Computed values

r2SCAN+rVV10 predicts that Cs3Y3USe8 (space group R-3m, rhombohedral) has a nearest neighbours (U–Se) of 2.86 Å, a nearest neighbours (Y–Se) of 2.87 Å and a nearest neighbours (Cs–Se) of 3.59 Å.
r2SCAN+rVV10 gives RbScSiSe4 (space group P21/m, monoclinic) a nearest neighbours (Si–Se) of 2.23 Å, a nearest neighbours (Sc–Se) of 2.68 Å and a nearest neighbours (Rb–Se) of 3.26 Å.
DFT (r2SCAN) predicts that CaSn5 (space group Immm) has a nearest neighbours (Sn–Sn) of 2.99 Å and a nearest neighbours (Ca–Sn) of 3.41 Å.
r2SCAN+rVV10 gives SrBiBS4 (space group C2/m, monoclinic) a nearest neighbours (B–S) of 1.80 Å, a nearest neighbours (Bi–S) of 2.53 Å and a nearest neighbours (Sr–S) of 3.08 Å.
r2SCAN+U gives CuCd2F6 (space group P42/mnm, tetragonal) a nearest neighbours (Cu–F) of 1.93 Å and a nearest neighbours (Cd–F) of 2.16 Å.
DFT (r2SCAN) predicts that Nb5W4Rh (space group P4/mmm, tetragonal) has a nearest neighbours (Nb–W) of 2.76 Å and a nearest neighbours (Nb–Rh) of 2.79 Å.
DFT (r2SCAN) predicts that BaNiZn2Ga (space group P4/mmm, tetragonal) has a nearest neighbours (Ni–Ga) of 2.31 Å, a nearest neighbours (Ni–Zn) of 2.38 Å and a nearest neighbours (Ba–Zn) of 3.32 Å.
DFT (r2SCAN) predicts that K3Sc2PaS6 (space group C2/m, monoclinic) has a nearest neighbours (Sc–S) of 2.66 Å, a nearest neighbours (Pa–S) of 2.75 Å and a nearest neighbours (K–S) of 3.10 Å.
DFT (r2SCAN) gives La3ZnAl2 (space group P4/mmm, tetragonal) a nearest neighbours (La–Zn) of 3.26 Å and a nearest neighbours (La–Al) of 3.28 Å.
r2SCAN+U gives Zn2MnPuO6 (space group C2/c) a nearest neighbours (Mn–O) of 1.92 Å, a nearest neighbours (Zn–O) of 1.92 Å and a nearest neighbours (Pu–O) of 2.08 Å.
DFT (r2SCAN) gives AgBi3O6 (space group P21/c, monoclinic) a nearest neighbours (Bi–O) of 2.11 Å and a nearest neighbours (Ag–O) of 2.34 Å.
r2SCAN+rVV10 predicts that K3TlU2Te6 (space group C2/m, monoclinic) has a nearest neighbours (U–Te) of 2.92 Å, a nearest neighbours (Tl–Te) of 3.36 Å and a nearest neighbours (K–Te) of 3.39 Å.
DFT (r2SCAN) gives V5Al2C3 (space group R-3m, rhombohedral) a nearest neighbours (V–C) of 1.99 Å and a nearest neighbours (V–Al) of 2.73 Å.
DFT (r2SCAN) gives Mg2C3 (space group C2/m, monoclinic) a nearest neighbours (C–C) of 1.32 Å and a nearest neighbours (Mg–C) of 2.23 Å.
DFT (r2SCAN) predicts that NaH2AsO4·H2O (space group P212121) has a nearest neighbours (H–O) of 0.98 Å, a nearest neighbours (As–O) of 1.66 Å and a nearest neighbours (Na–O) of 2.37 Å.
r2SCAN+U gives Sr2YCu2CrO8 (space group P4/mmm, tetragonal) a nearest neighbours (Cr–O) of 1.75 Å, a nearest neighbours (Cu–O) of 1.93 Å, a nearest neighbours (Y–O) of 2.40 Å and a nearest neighbours (Sr–O) of 2.73 Å.
DFT (r2SCAN) gives Cs2K3NpO6 (space group C2/m, monoclinic) a nearest neighbours (Np–O) of 2.02 Å, a nearest neighbours (K–O) of 2.64 Å and a nearest neighbours (Cs–O) of 2.97 Å.
DFT (r2SCAN) gives Zr6VIr5 (space group Cmmm, orthorhombic) a nearest neighbours (Zr–Ir) of 2.83 Å and a nearest neighbours (Zr–V) of 2.84 Å.
DFT (r2SCAN) gives PrPm2N3 (space group P-3m1, trigonal) a nearest neighbours (Pm–N) of 2.56 Å and a nearest neighbours (Pr–N) of 2.59 Å.
r2SCAN+rVV10 predicts that RbK3In2I6 (space group C2/m, monoclinic) has a nearest neighbours (K–I) of 3.45 Å, a nearest neighbours (In–I) of 3.47 Å and a nearest neighbours (Rb–I) of 3.58 Å.
r2SCAN+rVV10 predicts that C24H26N2O2Si2 (space group P-1) has a nearest neighbours (H–C) of 1.08 Å, a nearest neighbours (C–C) of 1.22 Å, a nearest neighbours (N–C) of 1.30 Å, a nearest neighbours (C–O) of 1.36 Å and a nearest neighbours (Si–C) of 1.85 Å.
DFT (r2SCAN) gives UCuSn (space group P63/mmc, hexagonal) a nearest neighbours (Cu–Sn) of 2.63 Å and a nearest neighbours (U–Cu) of 3.24 Å.
DFT (r2SCAN) gives ZrTaGa (space group P4/nmm, tetragonal) a nearest neighbours (Ta–Ta) of 2.75 Å, a nearest neighbours (Ta–Ga) of 2.79 Å and a nearest neighbours (Zr–Ga) of 2.82 Å.
r2SCAN+U predicts that Na2V(CO3)(SO4) (space group P21/m, monoclinic) has a nearest neighbours (C–O) of 1.25 Å, a nearest neighbours (S–O) of 1.48 Å, a nearest neighbours (V–O) of 2.09 Å and a nearest neighbours (Na–O) of 2.23 Å.
r2SCAN+rVV10 predicts that YAs3S6 (space group P21/m) has a nearest neighbours (As–S) of 2.26 Å and a nearest neighbours (Y–S) of 2.75 Å.
DFT (r2SCAN) predicts that Zr12Co6Bi (space group Im-3, cubic) has a nearest neighbours (Zr–Co) of 2.36 Å and a nearest neighbours (Zr–Bi) of 3.25 Å.
DFT (r2SCAN) predicts that CoGe4 (space group P3121, trigonal) has a nearest neighbours (Co–Ge) of 2.41 Å.
r2SCAN+rVV10 gives C8H8Cl2Pt (space group P21/c, monoclinic) a nearest neighbours (C–H) of 1.08 Å, a nearest neighbours (Pt–C) of 2.15 Å and a nearest neighbours (Pt–Cl) of 2.31 Å.
DFT (r2SCAN) predicts that Ti8C3O3N (space group R-3m, rhombohedral) has a nearest neighbours (Ti–C) of 2.07 Å, a nearest neighbours (Ti–N) of 2.09 Å and a nearest neighbours (Ti–O) of 2.18 Å.
r2SCAN+rVV10 predicts that Al2Te5 (space group C2/m, monoclinic) has a nearest neighbours (Al–Te) of 2.57 Å and a nearest neighbours (Te–Te) of 3.02 Å.
DFT (r2SCAN) predicts that MgWNi6 (space group P4/mmm, tetragonal) has a nearest neighbours (Ni–Ni) of 2.50 Å, a nearest neighbours (W–Ni) of 2.50 Å and a nearest neighbours (Mg–Ni) of 2.55 Å.
r2SCAN+U gives Mg4W2O9 (space group C2/c, monoclinic) a nearest neighbours (W–O) of 1.82 Å and a nearest neighbours (Mg–O) of 2.00 Å.